With DFT (r2SCAN), we obtain for half-Heusler MgNiSb (space group F-43m) a (1/ρ)(dρ/dT) at room temperature of 0.37 % per K, an electrical resistivity at 77 K of 1.2 μΩ·cm, a ρ_wire (8 nm, 300 K, best of three axes) of 19 μΩ·cm, a current-weighted MFP at room temperature of 13 nm, a Drude momentum relaxation time at room temperature of 16 fs and an electronic heat conductivity λ_e at room temperature by the Wiedemann–Franz–Lorenz law of 85 W/m·K.

With DFT (r2SCAN), we obtain for In₆ScY (space group P4/mmm) a (1/ρ)(dρ/dT) at room temperature of 0.35 % per K, an electrical resistivity at 77 K of 2.9 μΩ·cm, a ρ_wire (8 nm, 300 K, best of three axes) of 31 μΩ·cm, a current-weighted MFP at room temperature of 8.6 nm, a Drude momentum relaxation time at room temperature of 8.6 fs and an electronic heat conductivity λ_e at room temperature by the Wiedemann–Franz–Lorenz law of 47 W/m·K.